Calculations on orthorhombic HfAuB in Cmcm with DFT-r2SCAN yield an interband ε2 at 0.5 eV of 20, an interband ε2 at 0.75 eV of 15, an interband ε2 at 1 eV of 16, an interband ε2 at 1.25 eV of 19, an interband ε2 at 1.5 eV of 19 and an interband ε2 at 2 eV of 19.
Calculations on Y6Sb5S in C2/m with r²SCAN+rVV10 yield an interband ε2 at 3 eV of 10 and an interband ε2 at 5 eV of 9.9.
With DFT-r2SCAN, we obtain for Cr23C6-type Co₂₃B₆ an interband ε2 at 3 eV of 15 and an interband ε2 at 5 eV of 7.0.
With DFT-r2SCAN, we obtain for Ba4PdZn3 in Pmm2 an interband ε2 at 3 eV of 7.6 and an interband ε2 at 5 eV of 3.7.
With DFT-r2SCAN, we obtain for Pd7Ga2Sn in I4/mmm an interband ε2 at 0.5 eV of 103, an interband ε2 at 0.75 eV of 50, an interband ε2 at 1 eV of 50, an interband ε2 at 1.25 eV of 37, an interband ε2 at 1.5 eV of 27 and an interband ε2 at 2 eV of 17.
Calculations on cubic MgTiRuRh in F-43m with DFT-r2SCAN yield an interband ε2 at 0.5 eV of 50, an interband ε2 at 0.75 eV of 34, an interband ε2 at 1 eV of 13, an interband ε2 at 1.25 eV of 12, an interband ε2 at 1.5 eV of 25 and an interband ε2 at 2 eV of 17.
With DFT-r2SCAN, we obtain for tetragonal Sc₂Pd₂Ag in P4/mbm an interband ε2 at 0.5 eV of 79, an interband ε2 at 0.75 eV of 44, an interband ε2 at 1 eV of 31, an interband ε2 at 1.25 eV of 18, an interband ε2 at 1.5 eV of 18 and an interband ε2 at 2 eV of 12.
With DFT-r2SCAN, we obtain for BaAu2Ga in Pnma an interband ε2 at 0.5 eV of 61, an interband ε2 at 0.75 eV of 50, an interband ε2 at 1 eV of 39, an interband ε2 at 1.25 eV of 28, an interband ε2 at 1.5 eV of 23 and an interband ε2 at 2 eV of 16.
With DFT-r2SCAN, we obtain for tetragonal Ba₂CaPd₄Ge₃ in P-4m2 an interband ε2 at 0.5 eV of 63, an interband ε2 at 0.75 eV of 51, an interband ε2 at 1 eV of 24, an interband ε2 at 1.25 eV of 17, an interband ε2 at 1.5 eV of 16 and an interband ε2 at 2 eV of 8.2.
With DFT-r2SCAN, we obtain for orthorhombic Ca₂AuSi₃ in Fmmm an interband ε2 at 3 eV of 14 and an interband ε2 at 5 eV of 6.5.
Calculations on orthorhombic GdNi in Cmcm with DFT-r2SCAN yield an interband ε2 at 3 eV of 13 and an interband ε2 at 5 eV of 5.9.
With r²SCAN+rVV10, we obtain for rhombohedral BaSn₂Sb₂ in R-3m an interband ε2 at 0.5 eV of 5.4, an interband ε2 at 0.75 eV of 11, an interband ε2 at 1 eV of 13, an interband ε2 at 1.25 eV of 14, an interband ε2 at 1.5 eV of 17 and an interband ε2 at 2 eV of 23.